Simulation summary

[PET-MAD-S 1.6 (machine-learned potential)] Ga2AlAs3 in I-4m2, +1.5% uniaxial strain along [100]: energy relative to the unstrained structure = 1.681 meV/atom, tension-positive uniaxial stress = 1.550 GPa
[r2SCAN] NaPt2Sb2 in P4/nmm: formation energy from the elements = -0.46 eV atom⁻¹
[VASP (PBE+U)] As-doped Al8Ga28N36: trap energy E_T − E_V = 0.3470 eV, hole capture barrier = 0.00741 eV, log10 hole capture coefficient = -6.44 cm³/s, PL energy = 3.14 eV
[r2SCAN+rVV10] orthorhombic GeTeS in I212121: volume = 29.2 Å^3/atom
[anisotropic Eliashberg theory in PBEsol] hexagonal Nb2BAs in P63/mmc: superconducting critical temperature T_c (anisotropic Migdal–Eliashberg) = 0.0 K
[r2SCAN, from the Fermi surface] orthorhombic Lu3Y2Ge3 in Cmcm: ⟨ω_p⟩ = 1.91 eV
[VASP (PBEsol)] Mg- and Te-doped GaSe (N_Mg = 10^17.3 cm⁻³, N_Te = 10^19.5 cm⁻³, T_growth = 900 °C, anion share = 0.85): log10 of the compensating charge concentration in cm⁻³ = 17.28
[r2SCAN] orthorhombic Cr2NiB2 in Immm: shear modulus = 175.5 GPa, modulus of elasticity in tension = 414 GPa
[r2SCAN] cubic K3AlF6: net spin moment = 0.00 Bohr magnetons per atom
[r2SCAN+rVV10] tetragonal CsSn2Cl5 in I4/mcm: mass per unit volume = 3.79 g cm⁻³, decomposition energy (negative if stable) = -12 meV/atom, cohesive energy = 3.33 eV atom⁻¹
[r2SCAN] orthorhombic CsPdCl3 in Ibam: theoretical band gap = 1.74 eV
[PW91] tetragonal ordered In0.5Al0.5P in P-4m2, point defect Ga_{Al}, 1 in 8 (remark: doubtful: it includes the strain energy of another functional's geometry): substitution energy E_sub = 0.57 eV
[HSE06] tetragonal Zn2GeSe4 in I-42m: theoretical smallest direct band-gap energy E_g,dir = 2.33 eV
[rev-vdW-DF2] cubic Cs2TiI6 in Fm-3m: net spin moment = 0.00 Bohr magnetons per atom
[r2SCAN] cubic Sc2TcAu in Fm-3m: mass per unit volume = 9.02 g cm⁻³, decomposition energy (negative if stable) = 62 meV/atom, cohesive energy = 4.98 eV atom⁻¹, density of states at the Fermi level = 0.31 per eV per atom
[r2SCAN] tetragonal Gd2BiO2 in I4/mmm: maximum local magnetic moment = 6.85 Bohr magnetons, net magnetization = 0.00 T, abs(P(E_F)) = 0.0 %, energy advantage of parallel spin alignment over the best alternative arrangement = -8 meV per magnetic atom
[PBEsol] cubic LiI in Fm-3m, +1.5% biaxial strain in the (001) plane, other dimensions held (remark: doubtful): hole effective mass (harmonic mean over directions) = 0.666 mₑ
[PBEsol] tetragonal TaRuN in P4/nmm: formation energy from the elements = -0.69 eV atom⁻¹
[PBE+U] rhombohedral Rb2Mn2O3(SeO3)2 in R3m: net spin moment = 0.00 Bohr magnetons per atom
[rev-vdW-DF2] rock-salt CuBr: mass per unit volume = 6.19 g cm⁻³, decomposition energy (negative if stable) = 174 meV/atom [experiment: CuBr (sphalerite, F-43m): density = 5.26 g/cm³ (shock-synthesized, metastable contracted cell)]
[r2SCAN] Hf2ZrC2N in P-3m1, on the lattice of Hf2TaC2N: out-of-plane (c-axis) ρλ product = 24.82 10⁻¹⁶ Ω m²
[r2SCAN] Co3O2F4 in C2/m: mass per unit volume = 4.98 g cm⁻³, decomposition energy (negative if stable) = 43 meV/atom, cohesive energy = 4.43 eV atom⁻¹
[VASP (PBEsol with hybrid band edges)] GaAs with 50% GaSb, doped with 10^18.43 cm⁻³ Cd, grown at 500 °C with anion share 0.3: log₁₀(p/cm⁻³) = 18.43, log10 of the compensating charge concentration in cm⁻³ = 12.5, log₁₀ solid solubility (cm⁻³) = 18.23, chemical potential excess over saturation = 0.0627 eV
[PBE] CaPb3Se4 in Pm-3m: bulk modulus K = 47 GPa